Computed values

r2SCAN+rVV10 gives Pa₂O₃Br₄ (space group C2/m) a nearest-neighbour bond length d(Pa–O) of 2.07 Å and a nearest-neighbour bond length d(Pa–Br) of 2.91 Å. r2SCAN predicts that HfTiW14 (space group Cmmm) has a W–W nearest-neighbor distance of 2.70 Å, a nearest-neighbour bond length d(Hf–W) of 2.76 Å and a nearest-neighbour bond length d(Ti–W) of 2.76 Å. r2SCAN+rVV10 gives FrBiO₂ (space group C2/c) a nearest-neighbour bond length d(Bi–O) of 2.08 Å and a nearest-neighbour bond length d(Fr–O) of 3.06 Å. r2SCAN predicts that Zr₂GaP (space group P2₁/m) has a nearest-neighbour bond length d(Ga–P) of 2.53 Å and a nearest-neighbour bond length d(Zr–P) of 2.68 Å. r2SCAN+U gives Sr₂CrHfO₆ (space group I4/m) a nearest-neighbour bond length d(Cr–O) of 1.89 Å, a nearest-neighbour bond length d(Hf–O) of 2.06 Å and a nearest-neighbour bond length d(Sr–O) of 2.63 Å. r2SCAN+rVV10 gives Na3Y2PaSe6 (space group C2/m) a nearest-neighbour bond length d(Y–Se) of 2.88 Å, a nearest-neighbour bond length d(Pa–Se) of 2.90 Å and a nearest-neighbour bond length d(Na–Se) of 2.98 Å. r2SCAN+U predicts that CuZnIrO4 (space group Imma) has a nearest-neighbour bond length d(Cu–O) of 1.97 Å, a nearest-neighbour bond length d(Zn–O) of 1.98 Å and a nearest-neighbour bond length d(Ir–O) of 2.00 Å. r2SCAN predicts that Ca3Au7Ge4 (space group Imm2) has a nearest-neighbour bond length d(Au–Ge) of 2.53 Å, a Ge–Ge nearest-neighbor distance of 2.60 Å, an Au–Au nearest-neighbor distance of 2.81 Å and a nearest-neighbour bond length d(Ca–Au) of 3.05 Å. r2SCAN gives La₂PdGa₃ (space group P6₃/mmc) a nearest-neighbour bond length d(Pd–Ga) of 2.70 Å and a La–La nearest-neighbor distance of 3.14 Å. r2SCAN gives CaLaGaO4 (space group Pnma) a nearest-neighbour bond length d(Ga–O) of 1.81 Å, a nearest-neighbour bond length d(Ca–O) of 2.34 Å and a nearest-neighbour bond length d(La–O) of 2.36 Å. r2SCAN+rVV10 gives C9H4FeN2O4 (space group P21/c) a nearest-neighbour bond length d(N–H) of 1.03 Å, a nearest-neighbour bond length d(C–H) of 1.08 Å, a nearest-neighbour bond length d(C–O) of 1.23 Å, a nearest-neighbour bond length d(C–N) of 1.33 Å, a C–C nearest-neighbor distance of 1.39 Å and a nearest-neighbour bond length d(Fe–O) of 2.03 Å. r2SCAN+rVV10 predicts that BaRuSb₂ (space group Cmcm) has a nearest-neighbour bond length d(Ru–Sb) of 2.54 Å and a nearest-neighbour bond length d(Ba–Sb) of 3.57 Å. r2SCAN predicts that Sr2AgSi2 (space group C2/m) has a Si–Si nearest-neighbor distance of 2.32 Å, a nearest-neighbour bond length d(Ag–Si) of 2.62 Å, a nearest-neighbour bond length d(Sr–Si) of 3.21 Å and a nearest-neighbour bond length d(Sr–Ag) of 3.26 Å. r2SCAN gives Ti₃PN (space group Cmcm) a nearest-neighbour bond length d(Ti–N) of 2.04 Å and a nearest-neighbour bond length d(Ti–P) of 2.46 Å. r2SCAN gives BaC4O4 (space group I4/mcm) a nearest-neighbour bond length d(C–O) of 1.25 Å and a nearest-neighbour bond length d(Ba–O) of 2.77 Å. r2SCAN predicts that Sc₂CoP (space group Amm2) has a nearest-neighbour bond length d(Co–P) of 2.38 Å, a nearest-neighbour bond length d(Sc–Co) of 2.69 Å and a nearest-neighbour bond length d(Sc–P) of 2.70 Å.